Ba₄Zn₃Al in Pmm2 (+1.5% shear strain between [100] and [001]) was studied in r2SCAN, where its average nearest-neighbour interatomic distance equals 2.952 angstrom, its shortest center-to-vertex distance in the Zn coordination polyhedron equals 2.482 angstrom and its distance from zinc to the furthest atom in its first coordination sphere equals 2.499 angstrom. KAu₂AsS₄ in I222 was studied in r2SCAN+rVV10, where its modulus of the arsenic nuclear quadrupole coupling e²Qq/h equals 9.00 MHz, its position of the highest-frequency peak in the arsenic NQR spectrum equals 4.52 MHz, its electric field gradient Vzz at S equals 19.5 ×10²¹ V/m², its S quadrupolar asymmetry parameter ηQ equals 0.81, its modulus of the sulfur nuclear quadrupole coupling e²Qq/h equals 32.8 MHz and its position of the highest-frequency peak in the sulfur NQR spectrum equals 18.1 MHz.